crystal; space group; theory; result
orthorhombic Au1 Cs1 F4; Immm; WC; unit cell volume (Z = 4) 441.2 Å³
monoclinic Hf1 In5 Zn2 Zr3; Pm; PET-OMat-S (machine-learned potential); "unit cell volume (11 atoms) 232.7 Å³; volume per atom 21.15 Å³"